Simulation summary

MACE-MPA-0 (machine-learned potential) run on Ta₅ZrC₃ (P3m1, no. 156) finished: lowest optical phonon frequency at Γ (imaginary shown as negative) = 39.29 1/cm
r²SCAN run on RbSr2PuO5 (Immm) finished: minimum plutonium–oxygen bond distance d_min = 2.12 angstrom, minimum strontium–oxygen bond distance d_min = 2.42 angstrom, minimum rubidium–oxygen bond distance d_min = 3.17 angstrom
HSE run on La₂SiO₄(CN₂) (P1̄, no. 2) finished: high-frequency dielectric constant ε∞ = 3.59, index of refraction (n) = 1.89, optical birefringence = 0.250, optical reflectivity at photon energies below Eg = 0.095, electronic polarizability αe = 15.6 Å³ per formula unit
r2SCAN+D4 run on KLiO (Cmce), (110) surface, 12.8 Å film finished: computed minimum direct band gap = 2.104 eV
r²SCAN run on NiCuBi₂ (112̄0) surface (P3̄m1, no. 164), non-spin-polarized finished: work function = 4.36 eV
Boltzmann equation in r2SCAN, with Hf's mass set to 91.2 run on ZnHfN₂ (P3m1, no. 156), temperature: 300, mass of: Hf, mass: 91.2 finished: relative coherence contribution to the lattice thermal conductivity at room temperature (BTE, r2SCAN, one element's mass changed) = 2.45 %, four-phonon scattering fraction for heat-carrying modes at room temperature from the Boltzmann transport equation with r2SCAN and an altered atomic mass for one element = 9.8 %, phonon mean free path at 50% cumulative lattice thermal conductivity at room temperature (BTE, r2SCAN, one element's mass changed) = 24.8 nm, BTE-calculated LTC along the a axis at room temperature using r2SCAN with one element assigned a different mass = 9.83 W m⁻¹ K⁻¹, b-axis lattice thermal conductivity at room temperature (BTE, r2SCAN) with the atomic mass of one element changed = 9.83 W m⁻¹ K⁻¹, c-axis lattice thermal conductivity at room temperature from the Boltzmann transport equation in r2SCAN with the atomic mass of one element altered = 7.90 W m⁻¹ K⁻¹
r2SCAN with HSE06 band edges run on sillenite-type Bi₁₂TiO₂₀, F_{O}, on the 8c site with fractional coordinates (0.19, 0.19, 0.19) finished: E(-1/+1) - E_VBM = 3.31 eV, E_CBM - E(-1/+1) = 0.22 eV
BEEF-vdW run on RbClF₆ (R3̄m, no. 166) finished: formation energy per atom = -1.27 eV per atom
r²SCAN run on AgZr3S6 (R-3) finished: stiffness matrix element C15 = 1.9 GPa
HSE run on zinc-blende CdTe, nearest-neighbor V_{Cd}–V_{Cd} pair (remark: v_Cd–v_Cd can rearrange into a lower defect) finished: Eb for V_{Cd} (q = -2) + V_{Cd} (q = 0) ⇌ (V_{Cd}-V_{Cd}) (q = -2) (positive = bound) = 0.57 eV, Eb for V_{Cd} (q = -2) + V_{Cd} (q = -1) ⇌ (V_{Cd}-V_{Cd}) (q = -3) (positive = bound) = -0.14 eV
r²SCAN run on Zr₅CP₃ (P6₃/mcm, no. 193) finished: ⟨V_Bader⟩(Zr) = 13.8 Å3, ⟨V_Bader⟩(C) = 12.9 Å3, ⟨V_Bader⟩(P) = 21.8 Å3
r²SCAN run on Zr₂VB₄ (Immm, no. 71), cell parameters taken from Ta₂VB₄ finished: mean density of states in a window of roughly ±0.2 eV centred on EF = 0.354 states/eV per atom
r²SCAN run on chalcopyrite BeSnAs₂ finished: phonon cut-off frequency ν_max = 526 1/cm, highest longitudinal-optic mode frequency at the Brillouin zone centre = 526 1/cm, phonon band centre = 237 1/cm, Debye temperature θD from the average phonon frequency = 455 K, largest phonon band gap = 204 1/cm, zero-point energy = 44.1 meV atom⁻¹
r2SCAN+rVV10 run on Rb₂CoFeS₄ (Fddd, no. 70), at a temperature of 300 K (remark: These force constants put the top of the spectrum at 394 cm⁻¹, where frozen waves give 440, so the fit is doubtful) finished: median phonon mean free path for heat conduction = 7.0 nm, median group velocity of heat-carrying phonons = 2.0 km s⁻¹, median phonon scattering time for heat-carrying modes = 4.1 ps
HSE run on 2H-WSe₂, W_{Se} finished: zero-phonon line energy E_ZPL for capture of an electron by the defect with charge +1 = 0.86 eV, E_rel (e⁻ capture at q = +1) = 0.09 eV, mean phonon energy ħω for electron capture at q = +1 = 19 meV, lower bound on the Huang–Rhys factor S for electron capture in charge state +1 = 4.7, classical barrier for nonradiative electron capture in the +1 charge state = 1.64 eV, Eem (radiative e⁻ capture, initial charge +1) = 0.77 eV
HISS run on BAl3N2As2 (P3m1) finished: lowest optical phonon frequency at Γ (imaginary shown as negative) = -348.6 1/cm
r²SCAN run on cubic GaAs, nearest-neighbor Si_{Ga}–As_{Ga} pair finished: E(+2/+3) - E_VBM = -0.11 eV, E(+1/+2) - E_VBM = 0.28 eV
r2SCAN+rVV10 run on NiAl(110)/ML BiOI finished: work of adhesion W_adh for rigid separation = 0.285 J/m2, out-of-plane spacing between the 2D layer and the electrode = 3.651 angstrom, WF of the contact = 4.896 eV, vacuum level shift on adding the 2D layer = -0.324 eV
r²SCAN run on M-fergusonite LuNbO₄ (110) surface, outermost layer LuO, subsurface O, from the bulk band edges finished: E_vac − E_CBM = 1.82 eV
r2SCAN+U run on KNiGa₂(PO₄)₃·2H₂O (C2/c, no. 15) finished: G-modulus = 34.9 GPa, modulus of elasticity = 90.9 GPa, Poisson's ratio ν = 0.30, ρ = 3.28 g/cm3, incompressibility K = 76.3 GPa, universal anisotropy index A^U = 0.54 [experiment: KNiGa2(PO4)3(H2O)2 (monoclinic): density 3.286 g/cm³ (150 K, calculated from X-ray cell)]
GGA-PBEsol run on CdHgS2 (Pmc21) finished: lowest optical phonon frequency at Γ (imaginary shown as negative) = 24.38 1/cm
PET-OMat-S (machine-learned potential) run on Fe₂CoNiB₄ (Amm2, no. 38), biaxial ε∥ = -0.5%, (010) plane finished: mean atomic volume = 7.9 A^3/atom
N12 run on FePt₅ (Cmmm, no. 65), AFM, alternating (110) planes finished: magnetic moment per atom = 0.00 μB/atom
r2SCAN shifted to the HSE06 gap run on NaSr2ReO6 (P21/c) finished: direct absorption onset at α = 1 μm⁻¹ = 3.89 eV, computed absorption threshold measured from the band-gap energy = 0.29 eV, direct absorption onset at α = 10 μm⁻¹ = 4.09 eV, direct-transition absorption coefficient α(589 nm) = 0.00 per μm, limiting efficiency of a 0.5-micrometre-thick solar cell based on the direct absorption spectrum = 0.2 %
r2SCAN with HSE06 band edges run on Li₃BS₃ (Pnma, no. 62), V_{Li}, Wyckoff position 8d at (0.17, 0.51, 0.6), chemical potential limit that minimizes the defect formation energy (remark: further charges may be stable) finished: midgap formation energy = 0.18 eV
r²SCAN run on ScZrCu₄Ga₂ (112̄0) surface (P6̄m2, no. 187), 6.2-Å-thick slab finished: average nearest-neighbor distance ⟨dNN⟩ = 2.558 angstrom, film thickness t from the outermost nuclear positions = 4.330 angstrom, shortest nearest-neighbor distance = 2.507 angstrom
MACE-MPA-0 (machine-learned potential) run on Pb₂MgSnTe₄ (R3̄m, no. 166) finished: lowest optical phonon frequency at Γ (imaginary shown as negative) = 34.44 1/cm
r2SCAN+rVV10 run on Lu₂O₂S (P3̄m1, no. 164) finished: effective static dielectric constant seen by a point charge = 13.0
r²SCAN run on Ca₂Au₈Sn (C2/m, no. 12) finished: unscreened intraband plasma energy = 5.50 eV, lowest unscreened intraband plasma energy over electric-field directions = 4.36 eV, position of the lowest plasmon resonance = 9.44 eV, −ε1/ε2 at 633 nm = 0.83, percentage of solar radiation absorbed by an opaque slab = 30 %, VLT (10 nm film) = 28 %
r2SCAN+rVV10 run on Cs₂AgYbCl₆ (Fm3̄m, no. 225) finished: electron DOS mass mde = 5.6 m_e, conduction-band effective DOS at room temperature = 3.3e+20 per cm³, splitting between the lowest CB and the next like-spin CB = 4.21 eV, mh* = 1.1 m_e, hole DOS effective mass = 5.7 m_e, Nv at room temperature = 3.4e+20 per cm³
r²SCAN run on HfₓZr₁₋ₓB₂ (x = 0.25) (P6/mmm, no. 191), substitutionally disordered alloy finished: mean atomic volume = 10.2 A^3/atom
r2SCAN+rVV10 run on SbICl₄ (P1, no. 1) finished: abs(CQ) for I = 2832 MHz, highest nuclear quadrupole resonance frequency of iodine = 846 MHz